Calculated properties

DFT-r2SCAN predicts that YOF in P2$_1$/c has a rigidity modulus of 56.9 GPa, a modulus of elasticity of 149 GPa, a negative ratio of transverse to axial strain of 0.31, a density of 4.84 g/cc, a bulk modulus of elasticity of 128 GPa and a universal elastic anisotropy (A$_U$) of 0.52. In experiments on YOF (phase not stated), the density is 5.18 g/cm³.
r2SCAN+rVV10 gives Hf$_{13.1}$Ta$_{11.5}$La$_{8.2}$O$_{67.2}$ glass (remark: a learned potential made the glass; this method failed its lab check; its conductivities tend to be low) an AF thermal conductivity at 300 K of 0.749 W/mK and a thermal diffusivity at 300 K of 0.318 mm²/s.